Q: What does GGA-PBEsol give for Ti6N5 in C2/m?
A: The G-modulus is 163 GPa and the E-modulus is 402 GPa.

Task: estimate the r²SCAN+rVV10 result for SnIr2S5 in P2/m, monoclinic.
Answer: G-modulus 34.8 GPa, E-modulus 86.8 GPa, transverse contraction ratio 0.25, density ρ 7.11 g/cm^3, bulk modulus (K) 39.2 GPa and universal anisotropy 5.2

Q: What does r²SCAN give for ScPd5Au2 in Pbam?
A: The G-modulus is 58.1 GPa, the E-modulus is 156 GPa, the transverse contraction ratio is 0.34, the density ρ is 12.7 g/cm^3, the bulk modulus (K) is 166 GPa and the universal anisotropy is 0.74.

Q: What does r²SCAN give for ZrOS in P213?
A: The G-modulus is 58 GPa and the E-modulus is 154 GPa.

Q: What does r²SCAN+rVV10 give for TaSe in R-3m?
A: The G-modulus is 27 GPa and the E-modulus is 70 GPa.

Q: What does r²SCAN give for Ti3BO in Cmcm, orthorhombic?
A: The G-modulus is 114 GPa and the E-modulus is 287 GPa.

Task: estimate the r²SCAN result for ZrGeTe in P4/nmm.
Answer: G-modulus 34 GPa and E-modulus 79 GPa

Task: estimate the r²SCAN result for nickel bismuthide in Cmcm, orthorhombic.
Answer: G-modulus 31.5 GPa, E-modulus 85.3 GPa, transverse contraction ratio 0.35, density ρ 11.9 g/cm^3, bulk modulus (K) 96.8 GPa and universal anisotropy 0.68

Task: estimate the r²SCAN result for LaZrNi2As2 in P-3m1, trigonal.
Answer: G-modulus 60.1 GPa, E-modulus 156 GPa, transverse contraction ratio 0.30, density ρ 7.55 g/cm^3, bulk modulus (K) 126 GPa and universal anisotropy 0.20

Q: What does r²SCAN+U give for K2Fe(SO4)F3 in Pbcn, orthorhombic?
A: The G-modulus is 16.5 GPa, the E-modulus is 42.5 GPa, the transverse contraction ratio is 0.28, the density ρ is 2.89 g/cm^3, the bulk modulus (K) is 32.8 GPa and the universal anisotropy is 0.50.

Q: What does r²SCAN give for SrGeS2 in Pm, monoclinic?
A: The G-modulus is 29.2 GPa, the E-modulus is 72.7 GPa, the transverse contraction ratio is 0.25, the density ρ is 3.96 g/cm^3, the bulk modulus (K) is 47.1 GPa and the universal anisotropy is 0.61.

Q: What does r²SCAN give for Ba3Au3Zn in Imm2, orthorhombic?
A: The G-modulus is 14 GPa and the E-modulus is 37 GPa.

Q: What does r²SCAN give for Zn2GaO2N in Cmc2_1, orthorhombic?
A: The G-modulus is 60.3 GPa, the E-modulus is 161 GPa, the transverse contraction ratio is 0.33, the density ρ is 5.83 g/cm^3, the bulk modulus (K) is 160 GPa and the universal anisotropy is 0.20.

Q: What does r²SCAN give for Ba3YSn2O9 in P-3m1, trigonal?
A: The G-modulus is 74.6 GPa, the E-modulus is 189 GPa, the transverse contraction ratio is 0.27, the density ρ is 6.47 g/cm^3, the bulk modulus (K) is 138 GPa and the universal anisotropy is 0.16.

Task: estimate the r²SCAN result for La2MgRh4Si3 in P-4m2, tetragonal.
Answer: G-modulus 36.4 GPa, E-modulus 100 GPa, transverse contraction ratio 0.38, density ρ 7.35 g/cm^3, bulk modulus (K) 136 GPa and universal anisotropy 1.3

Q: What does r²SCAN+rVV10 give for SrB2O3(OH)2 in P2/c, monoclinic?
A: The G-modulus is 52 GPa and the E-modulus is 134 GPa.

Task: estimate the r²SCAN result for Zn5SeS4 in I-4m2.
Answer: G-modulus 34 GPa and E-modulus 90 GPa

Task: estimate the r²SCAN result for La8Mg2Zn in C2/m, monoclinic.
Answer: G-modulus 16.0 GPa, E-modulus 41.1 GPa, transverse contraction ratio 0.28, density ρ 5.53 g/cm^3, bulk modulus (K) 31.8 GPa and universal anisotropy 1.4

Task: estimate the r²SCAN result for LuTc2GeC in Cmcm.
Answer: G-modulus 74 GPa and E-modulus 195 GPa

Q: What does r²SCAN give for Zr2Co2Cu in Immm, orthorhombic?
A: The G-modulus is 40.8 GPa, the E-modulus is 112 GPa, the transverse contraction ratio is 0.37, the density ρ is 7.82 g/cm^3, the bulk modulus (K) is 145 GPa and the universal anisotropy is 0.69.

Q: What does r²SCAN give for FeCo4Ir in P4/mmm, tetragonal?
A: The G-modulus is 111 GPa, the E-modulus is 284 GPa, the transverse contraction ratio is 0.28, the density ρ is 11.3 g/cm^3, the bulk modulus (K) is 216 GPa and the universal anisotropy is 1.1.

Q: What does r²SCAN give for ScTaAl2 in I4/mmm, tetragonal?
A: The G-modulus is 71 GPa and the E-modulus is 178 GPa.

Q: What does r²SCAN+D4 give for 1T-molybdenum disulfide?
A: The G-modulus is 37 GPa and the E-modulus is 88 GPa.
When MoS2 (phase not stated) is measured, the Young's modulus is 270 GPa (2D material).

Q: What does r²SCAN+rVV10 give for HgCd3Te4 in P-43m, cubic?
A: The G-modulus is 13.5 GPa, the E-modulus is 36.6 GPa, the transverse contraction ratio is 0.36, the density ρ is 6.28 g/cm^3, the bulk modulus (K) is 42.8 GPa and the universal anisotropy is 1.1.

Task: estimate the r²SCAN result for pyrite-type PtP2 in Pa-3.
Answer: G-modulus 133 GPa and E-modulus 324 GPa

Task: estimate the r²SCAN result for Hf2ZrIrCu2Al3 in Amm2, orthorhombic.
Answer: G-modulus 76.1 GPa, E-modulus 195 GPa, transverse contraction ratio 0.28, density ρ 9.44 g/cm^3, bulk modulus (K) 150 GPa and universal anisotropy 0.61

Q: What does r²SCAN give for LaYB12 in P4/mmm?
A: The G-modulus is 112 GPa, the E-modulus is 279 GPa, the transverse contraction ratio is 0.24, the density ρ is 4.24 g/cm^3, the bulk modulus (K) is 180 GPa and the universal anisotropy is 2.2.

Task: estimate the r²SCAN result for MoCr3N in Pm-3m, cubic.
Answer: G-modulus 121 GPa, E-modulus 296 GPa, transverse contraction ratio 0.22, density ρ 7.61 g/cm^3, bulk modulus (K) 177 GPa and universal anisotropy 0.01

Task: estimate the r²SCAN result for Mn3Pd4Sn in I4/mmm, tetragonal.
Answer: G-modulus 53.9 GPa, E-modulus 143 GPa, transverse contraction ratio 0.33, density ρ 9.46 g/cm^3, bulk modulus (K) 137 GPa and universal anisotropy 1.5

Q: What does r²SCAN give for Ti4O in Pmmm, orthorhombic?
A: The G-modulus is 96.4 GPa, the E-modulus is 237 GPa, the transverse contraction ratio is 0.23, the density ρ is 4.88 g/cm^3, the bulk modulus (K) is 144 GPa and the universal anisotropy is 0.16.

Task: estimate the r²SCAN+rVV10 result for HfF4·3H2O in P2_1/c, monoclinic.
Answer: G-modulus 14.4 GPa, E-modulus 37.7 GPa, transverse contraction ratio 0.31, density ρ 4.05 g/cm^3, bulk modulus (K) 27.1 GPa and universal anisotropy 4.6

Q: What does r²SCAN+rVV10 give for Rb3Ag3As2 in R-3m, rhombohedral?
A: The G-modulus is 11 GPa and the E-modulus is 30 GPa.